| Crystal | Symmetry | Method | Unit cell volume (10 atoms) [Å³] |
|---|---|---|---|
| Pb2ZrHfO6 | #123 | DFT-PBE | 145.7 |